First-principles data

Cu2ZnSiSe3S in Cm by r2SCAN+rVV10 => cell volume 320.0 Å³, number of formula units Z 2, volume per atom 20.00 Å³
omeiite (OsAs<sub>2</sub>) in Pnnm by RPBE => cell volume V 105.8 Å³, number of atoms in the cell 6